We ran PET-OMat-S (machine-learned potential) on Mg₄NiCu in I422, No. 97 and found that its volume of the unit cell is 209.8 Å³, its number of formula units Z is 2 and its volume per atom is 17.48 Å³. When PZT 50/50 in I4mm, No. 107 is calculated with GGA-PBE, the volume of the unit cell is 283.3 Å³ and the number of atoms in the cell is 20. We ran GGA-PBEsol on CoPt₂Ni in P4/mmm, No. 123 and found that its volume of the unit cell (Z = 1) is 51.49 Å³. When HfZnGa2 in C2/m is calculated with N12, the volume of the unit cell is 127.4 Å³, the number of atoms in the cell is 8 and the volume per atom is 15.92 Å³. When Ti₅Pt₃ in P4/mmm, No. 123 is calculated with GGA-PBEsol, the volume of the unit cell (Z = 1) is 124.0 Å³ and the volume per atom is 15.51 Å³. When chromium monosilicide in P2₁3, No. 198 is calculated with CHGNet 0.3.0 (machine-learned potential), the volume of the unit cell (8 atoms) is 97.15 Å³ and the volume per atom is 12.14 Å³. When YZrO2 in P4/mmm is calculated with OFR2, the volume of the unit cell is 50.56 Å³, the number of atoms in the cell is 4 and the volume per atom is 12.64 Å³. When Ba₂Sr₂Ca(BO₃)₃Cl in C222₁, No. 20 is calculated with r²SCAN, the volume of the unit cell (72 atoms) is 1093 Å³ and the volume per atom is 15.18 Å³.